First-principles data

We ran r2SCAN on rhombohedral CaMgAg<sub>4</sub>Al<sub>2</sub> (R-3m) and found that its principal EFG component V<sub>zz</sub> at the Ca site is -0.70 ×10²¹ V/m², its Ca-site field-gradient asymmetry parameter is 0.00, its abs(C<sub>Q</sub>) for Ca is 0.695 MHz, its highest pure quadrupole resonance frequency of calcium is 0.149 MHz, its principal EFG component V<sub>zz</sub> at the Mg site is -0.01 ×10²¹ V/m² and its principal EFG component V<sub>zz</sub> at the Al site is 1.43 ×10²¹ V/m².
When monoclinic Cs<sub>3</sub>AuIBr (P2<sub>1</sub>/m) is calculated with r²SCAN+rVV10, the principal EFG component V<sub>zz</sub> at the I site is 3.40 ×10²¹ V/m², the I-site field-gradient asymmetry parameter is 0.69, the abs(C<sub>Q</sub>) for I is 56.6 MHz, the highest pure quadrupole resonance frequency of iodine is 15.8 MHz, the principal EFG component V<sub>zz</sub> at the Br site is -1.51 ×10²¹ V/m² and the Br-site field-gradient asymmetry parameter is 0.72.
We ran r²SCAN+rVV10 on SiBCNH3Cl5 (P21/m) and found that its principal EFG component V<sub>zz</sub> at the C site is 3.96 ×10²¹ V/m², its C-site field-gradient asymmetry parameter is 0.04, its principal EFG component V<sub>zz</sub> at the N site is -5.25 ×10²¹ V/m², its N-site field-gradient asymmetry parameter is 0.82, its abs(C<sub>Q</sub>) for N is 2.59 MHz and its highest pure quadrupole resonance frequency of nitrogen is 2.48 MHz.
When RbIF8 (P4/nmm) is calculated with r2SCAN, the principal EFG component V<sub>zz</sub> at the Rb site is 3.32 ×10²¹ V/m², the Rb-site field-gradient asymmetry parameter is 0.00, the abs(C<sub>Q</sub>) for Rb is 10.7 MHz, the highest pure quadrupole resonance frequency of rubidium is 5.36 MHz, the principal EFG component V<sub>zz</sub> at the I site is 3.08 ×10²¹ V/m² and the I-site field-gradient asymmetry parameter is 0.00.
When GeSb4S7 (P21/m) is calculated with r²SCAN+rVV10, the principal EFG component V<sub>zz</sub> at the Ge site is -8.23 ×10²¹ V/m², the Ge-site field-gradient asymmetry parameter is 0.05, the abs(C<sub>Q</sub>) for Ge is 39.0 MHz and the highest pure quadrupole resonance frequency of germanium is 6.50 MHz.
When orthorhombic CoIr<sub>5</sub> (Cmmm) is calculated with r2SCAN, the principal EFG component V<sub>zz</sub> at the Co site is 2.53 ×10²¹ V/m², the Co-site field-gradient asymmetry parameter is 0.49, the abs(C<sub>Q</sub>) for Co is 25.7 MHz and the highest pure quadrupole resonance frequency of cobalt is 5.36 MHz.
When tetragonal RbMgHF<sub>2</sub> (P4/mmm) is calculated with r2SCAN, the principal EFG component V<sub>zz</sub> at the F site is 5.49 ×10²¹ V/m² and the F-site field-gradient asymmetry parameter is 0.10.
When Ni3RuGe2 (Pmc21) is calculated with r2SCAN, the principal EFG component V<sub>zz</sub> at the Ru site is -1.98 ×10²¹ V/m², the Ru-site field-gradient asymmetry parameter is 0.93, the abs(C<sub>Q</sub>) for Ru is 22.0 MHz and the highest pure quadrupole resonance frequency of ruthenium is 5.88 MHz.
When tetragonal CaNi<sub>2</sub>Ga<sub>2</sub>B (P4/mmm) is calculated with r2SCAN, the principal EFG component V<sub>zz</sub> at the Ca site is -1.37 ×10²¹ V/m², the Ca-site field-gradient asymmetry parameter is 0.00, the abs(C<sub>Q</sub>) for Ca is 1.35 MHz, the highest pure quadrupole resonance frequency of calcium is 0.289 MHz, the principal EFG component V<sub>zz</sub> at the Ni site is -0.96 ×10²¹ V/m² and the Ni-site field-gradient asymmetry parameter is 0.62.
When Sc4PN2 (Cmcm) is calculated with r2SCAN, the principal EFG component V<sub>zz</sub> at the P site is -3.71 ×10²¹ V/m², the principal EFG component V<sub>zz</sub> at the N site is -1.10 ×10²¹ V/m², the abs(C<sub>Q</sub>) for N is 0.543 MHz and the highest pure quadrupole resonance frequency of nitrogen is 0.441 MHz.
When tetragonal Fe<sub>3</sub>Co<sub>4</sub>Ir (P4/mmm) is calculated with r2SCAN, the principal EFG component V<sub>zz</sub> at the Co site is -0.60 ×10²¹ V/m², the abs(C<sub>Q</sub>) for Co is 6.14 MHz and the highest pure quadrupole resonance frequency of cobalt is 1.31 MHz.
When trigonal BaZn<sub>2</sub>V<sub>2</sub>O<sub>8</sub> (P-3) is calculated with r2SCAN, the principal EFG component V<sub>zz</sub> at the Ba site is -0.41 ×10²¹ V/m², the Ba-site field-gradient asymmetry parameter is 0.00, the abs(C<sub>Q</sub>) for Ba is 2.35 MHz, the highest pure quadrupole resonance frequency of barium is 1.17 MHz, the principal EFG component V<sub>zz</sub> at the Zn site is -1.57 ×10²¹ V/m² and the Zn-site field-gradient asymmetry parameter is 0.00.
When tetragonal V<sub>2</sub>Pt<sub>9</sub>Zn (P4/mmm) is calculated with r2SCAN, the principal EFG component V<sub>zz</sub> at the V site is -2.83 ×10²¹ V/m², the V-site field-gradient asymmetry parameter is 0.00, the abs(C<sub>Q</sub>) for V is 3.55 MHz, the highest pure quadrupole resonance frequency of vanadium is 0.762 MHz, the principal EFG component V<sub>zz</sub> at the Zn site is 0.93 ×10²¹ V/m² and the Zn-site field-gradient asymmetry parameter is 0.00.
When monoclinic CuTa<sub>2</sub>(P<sub>2</sub>O<sub>7</sub>)<sub>3</sub> (P2<sub>1</sub>/c) is calculated with r²SCAN+U, the principal EFG component V<sub>zz</sub> at the Cu site is -26.4 ×10²¹ V/m², the Cu-site field-gradient asymmetry parameter is 0.26, the abs(C<sub>Q</sub>) for Cu is 140 MHz, the highest pure quadrupole resonance frequency of copper is 70.9 MHz, the principal EFG component V<sub>zz</sub> at the Ta site is -4.13 ×10²¹ V/m² and the Ta-site field-gradient asymmetry parameter is 0.38.